First-principles data

crystal; symmetry; functional; result
rhombohedral SiO2 (silicon(IV) oxide); No. 148; r2SCAN; "phonon free energy Fph(50 K) 105 meV per atom; phonon free energy Fph(100 K) 104 meV per atom; phonon free energy Fph(200 K) 97 meV per atom; phonon free energy Fph(298 K) 85 meV per atom; phonon free energy Fph(600 K) 19 meV per atom; phonon free energy Fph(1000 K) -118 meV per atom"
orthorhombic B1 Ir1 Pd1; No. 43; r2SCAN; "shear modulus of elasticity 77 GPa; Young's modulus 209 GPa"